Calculated properties

Within r2SCAN, Al4CuLa (space group Cmcm, orthorhombic) is found to have an unscreened Drude plasma energy of 4.21 eV, a minimum unscreened ħω_p over polarizations of 3.83 eV, a lowest-energy plasmon of 14.07 eV, a plasmonic FOM (−Re ε/Im ε) at 633 nm of 0.14, an absorptance averaged over the solar spectrum in the opaque limit of 35 % and a visible light transmission (VLT) through a 10 nm film of 14 %.